Computed values

magnesite (MgCO3) in R-3c, temperature: 300, grain: 20, mass of: C, mass: 72.6
functional: Boltzmann equation in the hybrid HSE06, with C's mass set to 72.6
average lattice thermal conductivity at room temperature for a grain size of 20 nm (BTE, HSE06, atomic mass of one element changed): 6.12 W m-1 K-1